When Pd5Ag2CuAuSn3 (space group Cm) is calculated with r2SCAN, the Cu–neighbour distance averaged over the 12 closest atoms is 2.869 angstrom and the Au–neighbour distance averaged over the 12 closest atoms is 2.934 angstrom.